Calculated properties

crystal	space group	functional	D(EF) with spin-orbit interaction [per eV per atom]
orthorhombic LaBiSb	Cmcm	r2SCAN+rVV10	0.43